First-principles data

compound & space group & case & method & result & experiment \\
\hline
Ca4Ga3Si5 & Fmm2 & temperature: 300 & self-consistent phonons (a learned potential corrected by r²SCAN, on DFT's structure as the potential relaxed it when warm) & lowest static phonon frequency in the supercell at room temperature (SCPH, r2SCAN-corrected potential) 13 cm⁻¹; static-limit frequency of the lowest-lying mode that doubles the unit cell, from SCPH at room temperature with a machine-learned potential corrected to the r2SCAN level 15 cm⁻¹; static SCPH frequency of the lowest zone-center optical mode at room temperature using an r2SCAN-corrected MLIP 21 cm⁻¹; degree of anharmonicity at room temperature with zero-point vibrations included (SCPH, ML potential corrected to r2SCAN) 0.39; vibrational free energy at room temperature from SCPH with an r2SCAN-corrected potential -12.7 meV atom⁻¹; S_vib (300 K, SCPH, r2SCAN-corrected MLIP) 377 J/(mol K) & - \\
L12 TaRh3 & Pm-3m & - & PBEsol & frequency of the lowest Γ-point optical mode (negative values denote imaginary frequencies) 131.8 cm⁻¹; mean coefficient of linear thermal expansion at room temperature 7.094 ×10⁻⁶ K⁻¹; mean Gruneisen parameter ⟨γ⟩ (300 K) 2.246; isobaric heat capacity at room temperature 96.96 J/(mol K); S at 298.15 K 127.20 J/(mol K) & - \\
Sr2MoWO8 & I-4 & - & PET-OMAD-S (machine-learned potential) & mean coefficient of linear thermal expansion at room temperature 12.02 ×10⁻⁶ K⁻¹; mean Gruneisen parameter ⟨γ⟩ (300 K) 1.115; isobaric heat capacity at room temperature 234.2 J/(mol K); S at 298.15 K 282.1 J/(mol K) & - \\
Tl2P2S6 & Immm & element: Tl & a learned potential, harmonic, at constant volume, on a structure that the potential relaxed and DFT didn't & constant-volume heat capacity C_V at 298 K (MLIP, harmonic approximation) 215 J/(mol K) & - \\
Ta8Ni8GeSi7 & Pm & - & r²SCAN, quasi-harmonic to first order, at constant pressure, with the electrons' part, if any & C_p(300 K) from r2SCAN 547 J/(mol K) & - \\
YMn7O12 & Im-3 & - & PBEsol, harmonic, at constant volume & vibrational heat capacity at 298 K from PBEsol harmonic phonon calculations 394 J/(mol K) & - \\
Zr5Ga3B & P63/mcm & - & PET-MAD, by thermodynamic integration & melting point predicted by a universal machine-learning interatomic potential 2041 K; melting enthalpy ΔH_m from a foundation-model potential 280.8 kJ/mol; solid-to-liquid volume change predicted by a foundation-model potential 4.0 % & - \\
perovskite potassium magnesium fluoride (KMgF3) & Pm-3m & - & PET-OMAD-S (machine-learned potential) & frequency of the lowest Γ-point optical mode (negative values denote imaginary frequencies) 139.4 cm⁻¹; mean coefficient of linear thermal expansion at room temperature 18.41 ×10⁻⁶ K⁻¹; mean Gruneisen parameter ⟨γ⟩ (300 K) 1.412; isobaric heat capacity at room temperature 110.75 J/(mol K); S at 298.15 K 125.95 J/(mol K) & Grüneisen parameter = 1.6 \\